Computed values

| Crystal | Space group | Theory | Remark | Magnetic moment [μB per formula unit] |
|---|---|---|---|---|
| MnTlNa4O4 | Pmn21, no. 31 | DFT-r2SCAN | another spin order may be lower | 4.0 |
| Mn2PI | P3m1 | DFT (LDA) | - | 0.07 |